DFT results

triclinic Au8In2Bi in P-1, no. 2; r²SCAN; N_5d(EF) of Au in states/(eV·Au atom) 0.081; N_5s(EF) of In in states/(eV·In atom) 0.15; N_5p(EF) of In in states/(eV·In atom) 0.32; N_6s(EF) of Bi in states/(eV·Bi atom) 0.037; N_6p(EF) of Bi in states/(eV·Bi atom) 0.49
TaCoRhPd in Pmmm; r²SCAN; N_5d(EF) of Ta in states/(eV·Ta atom) 0.34; N_3d(EF) of Co in states/(eV·Co atom) 0.53; N_4d(EF) of Rh in states/(eV·Rh atom) 0.24; N_4d(EF) of Pd in states/(eV·Pd atom) 0.19
Mg3IrAl3Si2 in P-62m; r²SCAN; N_5d(EF) of Ir in states/(eV·Ir atom) 0.26; N_3p(EF) of Al in states/(eV·Al atom) 0.40; N_3p(EF) of Si in states/(eV·Si atom) 0.73
tetragonal Sc2Co in I4/mmm, no. 139; r²SCAN; N_3d(EF) of Sc in states/(eV·Sc atom) 0.40; N_3d(EF) of Co in states/(eV·Co atom) 0.092
monoclinic Sr2ZnAl in P2_1/m, no. 11; r²SCAN; N_4d(EF) of Sr in states/(eV·Sr atom) 0.58; N_3d(EF) of Zn in states/(eV·Zn atom) 0.007; N_3p(EF) of Al in states/(eV·Al atom) 0.51
monoclinic Y3Pd3Al8 in C2/m, no. 12; r²SCAN; N_4d(EF) of Y in states/(eV·Y atom) 0.56; N_4d(EF) of Pd in states/(eV·Pd atom) 0.15; N_3p(EF) of Al in states/(eV·Al atom) 0.23
orthorhombic SrCuGa2 in Cmcm, no. 63; r²SCAN; N_4d(EF) of Sr in states/(eV·Sr atom) 0.42; N_3d(EF) of Cu in states/(eV·Cu atom) 0.099; N_4s(EF) of Ga in states/(eV·Ga atom) 0.053; N_4p(EF) of Ga in states/(eV·Ga atom) 0.39
trigonal TiTaTe4 in P-3m1, no. 164; r2SCAN+rVV10; N_3d(EF) of Ti in states/(eV·Ti atom) 1.17; N_5d(EF) of Ta in states/(eV·Ta atom) 1.51; N_5s(EF) of Te in states/(eV·Te atom) 0.012; N_5p(EF) of Te in states/(eV·Te atom) 0.19
Pd2InTe3 in P-3m1; r2SCAN+rVV10; N_4d(EF) of Pd in states/(eV·Pd atom) 0.29; N_5s(EF) of In in states/(eV·In atom) 0.12; N_5p(EF) of In in states/(eV·In atom) 0.33; N_5s(EF) of Te in states/(eV·Te atom) 0.046; N_5p(EF) of Te in states/(eV·Te atom) 0.36
orthorhombic Sc2GaAs in Cmcm, no. 63; r²SCAN; N_3d(EF) of Sc in states/(eV·Sc atom) 0.68; N_4s(EF) of Ga in states/(eV·Ga atom) 0.013; N_4p(EF) of Ga in states/(eV·Ga atom) 0.23; N_4s(EF) of As in states/(eV·As atom) 0.001; N_4p(EF) of As in states/(eV·As atom) 0.045
tetragonal ZnAu2SiTe4 in I-42m, no. 121; r2SCAN+rVV10; N_5d(EF) of Au in states/(eV·Au atom) 0.004; N_3d(EF) of Zn in states/(eV·Zn atom) 0.00; N_3p(EF) of Si in states/(eV·Si atom) 0.00; N_5s(EF) of Te in states/(eV·Te atom) 0.00; N_5p(EF) of Te in states/(eV·Te atom) 0.007
ThBi2 in P4/nmm; r2SCAN+rVV10; N_6d(EF) of Th in states/(eV·Th atom) 0.17; N_5f(EF) of Th in states/(eV·Th atom) 0.19; N_6s(EF) of Bi in states/(eV·Bi atom) 0.019; N_6p(EF) of Bi in states/(eV·Bi atom) 0.30
orthorhombic Ba2SnTe5 in Pnma, no. 62; r2SCAN+rVV10; N_5d(EF) of Ba in states/(eV·Ba atom) 0.028; N_5s(EF) of Sn in states/(eV·Sn atom) 0.078; N_5p(EF) of Sn in states/(eV·Sn atom) 0.010; N_5s(EF) of Te in states/(eV·Te atom) 0.002; N_5p(EF) of Te in states/(eV·Te atom) 0.066
cubic Y3Ni6Si2 in Im-3m, no. 229; r²SCAN; N_4d(EF) of Y in states/(eV·Y atom) 0.20; N_3d(EF) of Ni in states/(eV·Ni atom) 0.27; N_3p(EF) of Si in states/(eV·Si atom) 0.27
orthorhombic Y6Ni2Rh in Immm, no. 71; r²SCAN; N_4d(EF) of Y in states/(eV·Y atom) 0.83; N_3d(EF) of Ni in states/(eV·Ni atom) 0.38; N_4d(EF) of Rh in states/(eV·Rh atom) 0.22
monoclinic AgZn3Al4 in C2/m, no. 12; r²SCAN; N_4d(EF) of Ag in states/(eV·Ag atom) 0.054; N_3d(EF) of Zn in states/(eV·Zn atom) 0.012; N_3p(EF) of Al in states/(eV·Al atom) 0.28
tetragonal Co2ZnGa in P4/mmm, no. 123; r²SCAN; N_3d(EF) of Co in states/(eV·Co atom) 0.89; N_3d(EF) of Zn in states/(eV·Zn atom) 0.029; N_4s(EF) of Ga in states/(eV·Ga atom) 0.015; N_4p(EF) of Ga in states/(eV·Ga atom) 0.14
Li5HgCd4 in P4/mmm; r²SCAN; N_5d(EF) of Hg in states/(eV·Hg atom) 0.009; N_4d(EF) of Cd in states/(eV·Cd atom) 0.004
hexagonal Sc7As3 in P6_3mc, no. 186; r²SCAN; N_3d(EF) of Sc in states/(eV·Sc atom) 0.59; N_4s(EF) of As in states/(eV·As atom) 0.003; N_4p(EF) of As in states/(eV·As atom) 0.032
tetragonal Ca2Pd2Pt2As3 in I-4m2, no. 119; r²SCAN; N_3d(EF) of Ca in states/(eV·Ca atom) 0.18; N_4d(EF) of Pd in states/(eV·Pd atom) 0.38; N_5d(EF) of Pt in states/(eV·Pt atom) 0.30; N_4s(EF) of As in states/(eV·As atom) 0.025; N_4p(EF) of As in states/(eV·As atom) 0.39
orthorhombic Sc6Rh5 in Immm, no. 71; r²SCAN; N_3d(EF) of Sc in states/(eV·Sc atom) 0.52; N_4d(EF) of Rh in states/(eV·Rh atom) 0.15
orthorhombic Ca2CuAg3 in Fmmm, no. 69; r²SCAN; N_3d(EF) of Ca in states/(eV·Ca atom) 0.33; N_3d(EF) of Cu in states/(eV·Cu atom) 0.055; N_4d(EF) of Ag in states/(eV·Ag atom) 0.027
In2Ti3Se6 in P-1; r²SCAN; N_5s(EF) of In in states/(eV·In atom) 0.050; N_5p(EF) of In in states/(eV·In atom) 0.024; N_3d(EF) of Ti in states/(eV·Ti atom) 0.56; N_4p(EF) of Se in states/(eV·Se atom) 0.067
tetragonal Mn2Fe2IrPtAl2 in P-4m2, no. 115; r²SCAN; N_3d(EF) of Mn in states/(eV·Mn atom) 0.30; N_3d(EF) of Fe in states/(eV·Fe atom) 0.68; N_5d(EF) of Ir in states/(eV·Ir atom) 0.39; N_5d(EF) of Pt in states/(eV·Pt atom) 0.20; N_3p(EF) of Al in states/(eV·Al atom) 0.19